DFT results

compound; symmetry; case; functional; remark; result; experiment
HfZrO4; Pc; W on Hf's site next to interstitial H, an ordered alloy; r²SCAN; some electrons of W_Hf–H_i(-3) may be the host's own; metastable transition level above valence band (-3/-4) 4.67 eV; -
Mg2CuGe2; C2/m; -; r²SCAN; -; "mean Bader charge (Mg) 1.61 e; mean Bader charge (Cu) -0.53 e; mean Bader charge (Ge) -1.34 e"; -
Nb2Ge; I4/mcm; -; r²SCAN; -; "shear modulus 94 GPa; Young's modulus 242 GPa"; -
(LuxBi1−x)2Ru2O7 (x = 0.75); Fd-3m; randomly mixed alloy; r²SCAN; -; volume 11.8 Å³ per atom; -
ZrNi5Al4; P4/mmm; -; N12; doubtful: it includes the strain energy of another functional's geometry; energy of formation -0.65 eV per atom; -
AgSbSe2 (silver antimony selenide); C2/c; -; HSE; -; calculated band gap 0.40 eV; AgSbSe2 (Fm-3m): band gap 0.58 eV (298 K)
AgCuHgSnTe4; I-4; (001) surface; the study of adsorption in HSE06+D4 (starting from r2SCAN+rVV10's structures); -; adsorption energy of S by HSE06+D4 0.36 eV; -
CsPrMo2O8; Pccm; -; r²SCAN; -; "electron mass (along a) 1.6 m_e; electron mass (along c) 2.0 m_e; electron mass (along b) 42 m_e"; -
Tl3InF4; Pmn21; -; r2SCAN+rVV10; -; "energy above hull 37 meV/atom; cohesive energy 3.56 eV/atom; density 8.30 g/cm³; formation energy with spin-orbit coupling -1.835 eV/atom"; -
YSnTe; P4/nmm; -; r2SCAN+rVV10; -; "mean Bader basin volume (Y) 16.5 Å³; mean Bader basin volume (Sn) 30.1 Å³; mean Bader basin volume (Te) 37.1 Å³"; -
K2Ca4Si8O21; P-1; -; DD-r2SCANH; -; excess of the least direct gap over the band gap by DD-r2SCANH 0.02 eV; -
Rb2NaZnCl5; Cmc21; -; r2SCAN+rVV10; -; "energy above hull 59 meV/atom; cohesive energy 3.19 eV/atom; density 2.92 g/cm³"; -
CsMnSb; P4/nmm; -; r2SCAN+rVV10; -; "gap slope with pressure -99.4 meV/GPa; calculated gap slope with log volume 2.20 eV; calculated least direct gap slope with log volume 2.20 eV; log moment slope with log volume 0.14; hydrostatic bulk modulus 22.2 GPa"; -
CrPt7; Fm-3m; -; PET-OMat-S (machine-learned potential); -; bulk modulus 195 GPa; -
Sn8W8O33; P1; neutral O monovacancy; r2SCAN+U; -; change of the net moment by a vacancy 2 μB; -
Li5NbO5; C2/m; free carriers (electrons); HSE06 with spin–orbit coupling; -; "Seebeck coefficient at 900 K (doping 1e+18 per cm³) -777 μV/K; Seebeck coefficient at 900 K (doping 1e+19 per cm³) -579 μV/K; Seebeck coefficient at 900 K (doping 1e+20 per cm³) -382 μV/K; Seebeck coefficient at 900 K (doping 1e+21 per cm³) -194 μV/K"; -
MgYIn; P31m; -; HSE; -; density of states within about 0.4 eV of the Fermi level 0.212 states/eV per atom; -
Ca2RhO4; I41/acd; -; r²SCAN; -; calculated band gap 0.00 eV; -
Fm-3m ZrO2(111) on Pnma SrV2O6(100); -; -; r2SCAN+rVV10 with HSE06 band edges; -; "valence offset (film less substrate) 2.80 eV; conduction offset (film less substrate) 3.59 eV"; -
MnBO3; C2/c; at 600 K; r2SCAN+U; -; "median speed (heat carriers along the worst direction) 2.4 km/s; median lifetime (heat carriers along the worst direction) 2.3 ps"; -
C26H22N2O10S2; P-1; -; r2SCAN+rVV10 shifted to the HSE06 gap; -; "refractive index at long wavelengths 1.83; electronic permittivity 3.36; refractive index at 589 nm 1.92; birefringence at long wavelengths 0.497; birefringence at 589 nm 0.633; Abbe number 11"; -
Bi2Ta3S6; P63/mcm; -; r²SCAN; -; "states at the Fermi level per eV per atom of its element (Bi 6s) 0.007; states at the Fermi level per eV per atom of its element (Bi 6p) 0.11; states at the Fermi level per eV per atom of its element (Ta 5d) 0.78; states at the Fermi level per eV per atom of its element (S 3p) 0.096"; -
CaPdPb; Pnma; -; r²SCAN; -; energy of formation -0.70 eV per atom; -
Ge3S3Se2Te; P3m1; -; rVV10; -; volume 22.9 Å³ per atom; -